First-principles data

According to r2SCAN, Ge1 O8 Si2 W1 (No. 156) has a unit-cell volume of 256.5 Å³, a number of atoms in the cell of 12 and a volume per atom of 21.37 Å³. At the r2SCAN level, Cu1 Pt15 Se16 (No. 69) shows a unit cell volume of 2769 Å³ and a number of formula units Z of 4. At the Stillinger-Weber (force field) level, ordered Cd0.5Hg0.5S (No. 156) shows a conventional cell volume (4 atoms) of 99.94 Å³. According to HSE06, Cd3In2GaP3Se3 (Cm) has a cell volume V of 627.0 Å³ and a number of formula units Z of 2. At the r2SCAN+U level, Rb2VO3 (Cmcm) shows a volume of the unit cell (Z = 4) of 408.5 Å³. At the r2SCAN level, Ba1 Mg2 S2 Te1 (No. 71) shows a volume of the conventional unit cell of 316.8 Å³ and a number of atoms in the cell of 12. At the r2SCAN level, GaAlP2 (P-4m2) shows a unit-cell volume of 81.49 Å³ and a number of formula units Z of 1. According to r2SCAN, Co1 Hf1 Mg1 Ni1 (No. 216) has a conventional cell volume (Z = 4) of 235.7 Å³.